We ran DFT-r2SCAN on Au1 Mn1 Zn4 [#191] and found that its CIELAB lightness is 83, its a* is -2, its CIE 1976 b* coordinate is -1 and its CIELAB chroma is 3.
We ran DFT-r2SCAN on Ga1 Rh1 Zr4 [#97] and found that its CIELAB lightness is 79, its a* is 4, its CIE 1976 b* coordinate is 1 and its CIELAB chroma is 4.
When Ir2 Ni1 Zn1 [#8] is calculated with DFT-r2SCAN, the CIELAB lightness is 84, the a* is 0.00, the CIE 1976 b* coordinate is 3 and the CIELAB chroma is 3.
We ran DFT-r2SCAN on Pt1 Sn4 Y2 [#38] and found that its CIELAB lightness is 79, its a* is 0.00, its CIE 1976 b* coordinate is 1 and its CIELAB chroma is 1.
When Hf3 Nb1 O1 [#221] is calculated with DFT-r2SCAN, the CIELAB lightness is 80, the a* is 0.00, the CIE 1976 b* coordinate is 6 and the CIELAB chroma is 6.
When Cu2 Mg8 Ni1 [#12] is calculated with DFT-r2SCAN, the CIELAB lightness is 91, the a* is 0.00, the CIE 1976 b* coordinate is 1 and the CIELAB chroma is 1.
We ran DFT-r2SCAN on Bi1 Hf3 [#63] and found that its CIELAB lightness is 77, its a* is 1, its CIE 1976 b* coordinate is 2 and its CIELAB chroma is 2.
We ran DFT-r2SCAN on Ir1 O3 [#182] and found that its CIELAB lightness is 76, its a* is 6, its CIE 1976 b* coordinate is 0.00 and its CIELAB chroma is 6.